First-principles data

Calculations on Zr₂TaSbN₄ in No. 187 with PW91 yield a density of states within about 0.2 eV of the Fermi level of 0.403 states/eV per atom.

With DFT (r2SCAN), we obtain for fcc Pd a density of states within about 0.2 eV of the Fermi level of 2.062 states/eV per atom, a mean Fermi velocity of 2.885 10⁵ m/s, a Drude plasma energy (mean over directions) of 7.281 eV and a resistivity times mean free path, ρλ (mean over directions) of 4.485 10⁻¹⁶ Ω m². When it is measured, the plasma energy is 5.5 eV.

Calculations on TlCu₂Se₂ in No. 139 with DFT (LDA) yield a density of states within about 0.2 eV of the Fermi level of 0.434 states/eV per atom.

Calculations on rock-salt ZrC with DFT (LDA) yield a density of states within about 0.2 eV of the Fermi level of 0.150 states/eV per atom and a mean Fermi velocity of 5.637 10⁵ m/s.